crystal, space group, theory, IR intensity summed over all modes [km/mol], "ωLO,max [cm^-1]"
KTaO3, Pm-3m, r2SCAN, 9742, 798